Simulation summary

[r2SCAN+U] triclinic V4Si2O11 [No. 2]: volume of the unit cell = 175.4 Å³, number of atoms in the cell = 17
[r2SCAN+rVV10] trigonal CaMg4Bi2Te2 [No. 164]: volume of the unit cell = 280.9 Å³, number of formula units Z = 1, volume per atom = 31.21 Å³
[DFT (r2SCAN)] rhombohedral Cr3MoO6 [No. 146]: volume of the unit cell (hexagonal axes, Z = 3) = 302.7 Å³
[WC] tetragonal Rb4SSe [No. 123]: volume of the unit cell (6 atoms) = 239.6 Å³
[DFT (r2SCAN)] hexagonal ScPd6Ge2 [No. 189]: volume of the unit cell (Z = 1) = 138.9 Å³
[DFT (r2SCAN)] KCaAs [P4/nmm]: volume of the unit cell = 200.5 Å³, number of formula units Z = 2, volume per atom = 33.42 Å³
[SevenNet-0 (machine-learned potential)] monoclinic La3Y3Nb2O14 [No. 6]: volume of the unit cell (Z = 1) = 317.6 Å³
[r2SCAN+D3(BJ)] monoclinic C16H12Te2 [No. 14]: volume of the unit cell = 1430 Å³, number of atoms in the cell = 120, volume per atom = 11.92 Å³
[DFT (PBEsol)] cubic ThSn [No. 221]: volume of the unit cell = 56.00 Å³, number of formula units Z = 1
[DFT (PBEsol)] tetragonal LiFeO2 [No. 141]: volume of the unit cell = 129.0 Å³, number of atoms in the cell = 16, volume per atom = 8.062 Å³
[AM05] orthorhombic SrAu2SnS4 [No. 23]: volume of the unit cell (Z = 2) = 401.6 Å³
[DFT (r2SCAN)] tetragonal KIrCl2F4 [No. 132]: volume of the unit cell (Z = 2) = 330.6 Å³